Computed values

| Formula | Space group | Method | Result |
|---|---|---|---|
| Rh2CuZn6 | C2/m, No. 12 | r²SCAN | plasma frequency ωp 5.55 eV; rms band velocity at the Fermi level 6.85 ×10⁵ m/s; ρ·λ 11.4 ×10⁻¹⁶ Ω m²; lowest Drude plasma frequency 4.83 eV; largest intraband plasma frequency 6.06 eV; figure of merit ρλ along the optimal transport axis 9.59 ×10⁻¹⁶ Ω m² |
| Cu2MnCr3Se8 | R-3m | r²SCAN | plasma frequency ωp 2.03 eV; rms band velocity at the Fermi level 3.32 ×10⁵ m/s; ρ·λ 41.2 ×10⁻¹⁶ Ω m²; lowest Drude plasma frequency 2.02 eV; largest intraband plasma frequency 2.05 eV; figure of merit ρλ along the optimal transport axis 40.9 ×10⁻¹⁶ Ω m² |
| Fe6AlB2 | Immm, No. 71 | r²SCAN | plasma frequency ωp 2.85 eV; rms band velocity at the Fermi level 2.57 ×10⁵ m/s; ρ·λ 18.8 ×10⁻¹⁶ Ω m²; lowest Drude plasma frequency 2.77 eV; largest intraband plasma frequency 2.96 eV; figure of merit ρλ along the optimal transport axis 18.6 ×10⁻¹⁶ Ω m² |
| Pt4CuGa | C2/m, No. 12 | r²SCAN | plasma frequency ωp 6.32 eV; rms band velocity at the Fermi level 7.13 ×10⁵ m/s; ρ·λ 9.09 ×10⁻¹⁶ Ω m²; lowest Drude plasma frequency 5.54 eV; largest intraband plasma frequency 7.37 eV; figure of merit ρλ along the optimal transport axis 6.52 ×10⁻¹⁶ Ω m² |
| Ca2Ni3Ge2 | C2/m | r²SCAN | plasma frequency ωp 3.28 eV; rms band velocity at the Fermi level 4.05 ×10⁵ m/s; ρ·λ 20.6 ×10⁻¹⁶ Ω m²; lowest Drude plasma frequency 1.13 eV; largest intraband plasma frequency 4.59 eV; figure of merit ρλ along the optimal transport axis 11.4 ×10⁻¹⁶ Ω m² |
| YCoGa2 | Cmmm, No. 65 | r²SCAN | plasma frequency ωp 1.99 eV; rms band velocity at the Fermi level 2.41 ×10⁵ m/s; ρ·λ 32.8 ×10⁻¹⁶ Ω m²; lowest Drude plasma frequency 1.36 eV; largest intraband plasma frequency 2.67 eV; figure of merit ρλ along the optimal transport axis 19.9 ×10⁻¹⁶ Ω m² |
| Mn2Ga5 | P4/mbm, No. 127 | r²SCAN | plasma frequency ωp 3.49 eV; rms band velocity at the Fermi level 4.43 ×10⁵ m/s; ρ·λ 20.5 ×10⁻¹⁶ Ω m²; lowest Drude plasma frequency 3.25 eV; largest intraband plasma frequency 3.92 eV; figure of merit ρλ along the optimal transport axis 15.7 ×10⁻¹⁶ Ω m² |
| NiPdCuGa | F-43m, No. 216 | r²SCAN | plasma frequency ωp 6.55 eV; rms band velocity at the Fermi level 6.37 ×10⁵ m/s; ρ·λ 7.74 ×10⁻¹⁶ Ω m² |
| La5Rh4Si10 | P4/mbm, No. 127 | r²SCAN | plasma frequency ωp 2.66 eV; rms band velocity at the Fermi level 3.32 ×10⁵ m/s; ρ·λ 24.7 ×10⁻¹⁶ Ω m²; lowest Drude plasma frequency 1.98 eV; largest intraband plasma frequency 3.66 eV; figure of merit ρλ along the optimal transport axis 14.1 ×10⁻¹⁶ Ω m² |
| La3Pd4Sn7 | C2/m, No. 12 | r²SCAN | plasma frequency ωp 3.43 eV; rms band velocity at the Fermi level 4.61 ×10⁵ m/s; ρ·λ 20.6 ×10⁻¹⁶ Ω m²; lowest Drude plasma frequency 2.88 eV; largest intraband plasma frequency 3.67 eV; figure of merit ρλ along the optimal transport axis 17.6 ×10⁻¹⁶ Ω m² |
| Sc5Ni4In | P4/mmm, No. 123 | r²SCAN | plasma frequency ωp 4.93 eV; rms band velocity at the Fermi level 4.92 ×10⁵ m/s; ρ·λ 10.5 ×10⁻¹⁶ Ω m²; lowest Drude plasma frequency 3.37 eV; largest intraband plasma frequency 5.55 eV; figure of merit ρλ along the optimal transport axis 8.67 ×10⁻¹⁶ Ω m² |
| Ba4SrIr | C2/c | r²SCAN | plasma frequency ωp 1.44 eV; rms band velocity at the Fermi level 2.18 ×10⁵ m/s; ρ·λ 57.3 ×10⁻¹⁶ Ω m²; largest intraband plasma frequency 1.78 eV; figure of merit ρλ along the optimal transport axis 39.9 ×10⁻¹⁶ Ω m² |
| HfCuAl | Imm2, No. 44 | r²SCAN | plasma frequency ωp 4.08 eV; rms band velocity at the Fermi level 4.64 ×10⁵ m/s; ρ·λ 14.1 ×10⁻¹⁶ Ω m²; lowest Drude plasma frequency 3.19 eV; largest intraband plasma frequency 4.77 eV; figure of merit ρλ along the optimal transport axis 10.4 ×10⁻¹⁶ Ω m² |
| Mg3Pd | P63cm, No. 185 | r²SCAN | plasma frequency ωp 5.35 eV; rms band velocity at the Fermi level 7.03 ×10⁵ m/s; ρ·λ 13.1 ×10⁻¹⁶ Ω m²; lowest Drude plasma frequency 5.29 eV; largest intraband plasma frequency 5.48 eV; figure of merit ρλ along the optimal transport axis 11.9 ×10⁻¹⁶ Ω m² |
| hcp Tb | - | r²SCAN | plasma frequency ωp 3.39 eV; rms band velocity at the Fermi level 3.48 ×10⁵ m/s; ρ·λ 15.9 ×10⁻¹⁶ Ω m²; lowest Drude plasma frequency 3.34 eV; largest intraband plasma frequency 3.50 eV; figure of merit ρλ along the optimal transport axis 13.5 ×10⁻¹⁶ Ω m² |
| Cu2As | P4/nmm, No. 129 | r²SCAN | plasma frequency ωp 6.26 eV; rms band velocity at the Fermi level 8.11 ×10⁵ m/s; ρ·λ 10.5 ×10⁻¹⁶ Ω m²; lowest Drude plasma frequency 5.30 eV; largest intraband plasma frequency 6.69 eV; figure of merit ρλ along the optimal transport axis 9.48 ×10⁻¹⁶ Ω m² |
| Y2NiFeO6 | P21/c, No. 14 | r²SCAN+U | plasma frequency ωp 2.02 eV; rms band velocity at the Fermi level 3.73 ×10⁵ m/s; ρ·λ 46.0 ×10⁻¹⁶ Ω m²; lowest Drude plasma frequency 1.66 eV; largest intraband plasma frequency 2.48 eV; figure of merit ρλ along the optimal transport axis 31.4 ×10⁻¹⁶ Ω m² |
| Ag2CuGeTe4 | I-4, No. 82 | r²SCAN+rVV10 | plasma frequency ωp 2.75 eV; rms band velocity at the Fermi level 3.75 ×10⁵ m/s; ρ·λ 27.0 ×10⁻¹⁶ Ω m²; lowest Drude plasma frequency 2.75 eV; largest intraband plasma frequency 2.76 eV; figure of merit ρλ along the optimal transport axis 26.7 ×10⁻¹⁶ Ω m² |
| Ag4Al3 | C2/m, No. 12 | r²SCAN | plasma frequency ωp 6.45 eV; rms band velocity at the Fermi level 9.70 ×10⁵ m/s; ρ·λ 12.2 ×10⁻¹⁶ Ω m²; lowest Drude plasma frequency 5.90 eV; largest intraband plasma frequency 6.86 eV; figure of merit ρλ along the optimal transport axis 10.8 ×10⁻¹⁶ Ω m² |
| WMo2 | Cmmm | r²SCAN | plasma frequency ωp 7.34 eV; rms band velocity at the Fermi level 7.94 ×10⁵ m/s; ρ·λ 7.62 ×10⁻¹⁶ Ω m²; lowest Drude plasma frequency 7.14 eV; largest intraband plasma frequency 7.48 eV; figure of merit ρλ along the optimal transport axis 7.28 ×10⁻¹⁶ Ω m² |
| MgFe2Rh4Al | P4/mmm, No. 123 | r²SCAN | plasma frequency ωp 4.02 eV; rms band velocity at the Fermi level 9.11 ×10⁵ m/s; ρ·λ 29.8 ×10⁻¹⁶ Ω m²; lowest Drude plasma frequency 4.00 eV; largest intraband plasma frequency 4.02 eV; figure of merit ρλ along the optimal transport axis 29.5 ×10⁻¹⁶ Ω m² |
| Sc3AuZn2 | P-3m1, No. 164 | r²SCAN | plasma frequency ωp 4.23 eV; rms band velocity at the Fermi level 4.50 ×10⁵ m/s; ρ·λ 13.1 ×10⁻¹⁶ Ω m²; lowest Drude plasma frequency 3.75 eV; largest intraband plasma frequency 4.46 eV; figure of merit ρλ along the optimal transport axis 11.9 ×10⁻¹⁶ Ω m² |
| HoAl3 | R-3m, No. 166 | r²SCAN | plasma frequency ωp 4.28 eV; rms band velocity at the Fermi level 6.77 ×10⁵ m/s; ρ·λ 19.0 ×10⁻¹⁶ Ω m²; lowest Drude plasma frequency 4.26 eV; largest intraband plasma frequency 4.30 eV; figure of merit ρλ along the optimal transport axis 18.8 ×10⁻¹⁶ Ω m² |
| Pd8Sb2Te | C2/m, No. 12 | r²SCAN | plasma frequency ωp 3.73 eV; rms band velocity at the Fermi level 4.83 ×10⁵ m/s; ρ·λ 18.6 ×10⁻¹⁶ Ω m²; lowest Drude plasma frequency 2.82 eV; largest intraband plasma frequency 4.17 eV; figure of merit ρλ along the optimal transport axis 14.8 ×10⁻¹⁶ Ω m² |